Compound; Symmetry; System; Method; Average Mössbauer isomer shift (IS) referenced to iridium metal [mm/s]
FeRh3Ir4; #12; Ir-193 Mossbauer data; r2SCAN; 0.45
Ca2FeIr3Ga4; #115; Ir-193 Mossbauer data; r2SCAN; 0.88